Within MACE-MPA-0 (machine-learned potential), SiGeO4 (space group I-4m2) is found to have a unit-cell volume of 117.8 Å³, a number of formula units Z of 2 and a volume per atom of 9.815 Å³.

Within HSEsol, Ag8Mg3PdSi4Se16 (space group P-4m2) is found to have a unit-cell volume (Z = 1) of 777.9 Å³.

Within r2SCAN, TlBiP2S6 (space group P21) is found to have a unit-cell volume of 499.2 Å³ and a number of atoms in the cell of 20.

Within r2SCAN+D3(BJ), SnInAsSe (space group P3m1) is found to have a unit-cell volume of 116.9 Å³ and a number of atoms in the cell of 4.

Within r2SCAN+U, Ni2O (space group Imma) is found to have a unit-cell volume of 129.6 Å³ and a number of atoms in the cell of 12.

Hf2TaO5N (space group P21/c) was studied in r2SCAN, where its unit-cell volume (36 atoms) equals 406.1 Å³.

skutterudite cobalt triarsenide was studied in revPBE+D3, where its unit-cell volume (Z = 8) equals 536.0 Å³.

LuRu (space group Pm-3m) was studied in PET-OMAD-S (machine-learned potential), where its unit-cell volume (Z = 1) equals 35.51 Å³.

Within r2SCAN, CaMg2Ag4Al (space group R-3m) is found to have a unit-cell volume (hexagonal axes, 24 atoms) of 477.4 Å³ and a volume per atom of 19.89 Å³.

B1 yttrium mononitride was studied in RPBE, where its unit-cell volume (Z = 4) equals 120.6 Å³.

Within HSE06, Sr7CdTi6Ir2O24 (space group P2) is found to have a unit-cell volume (40 atoms) of 470.8 Å³.

ScTaGe2Te2 (space group P4mm) was studied in PBEsol, where its unit-cell volume equals 121.2 Å³ and its number of atoms in the cell equals 6.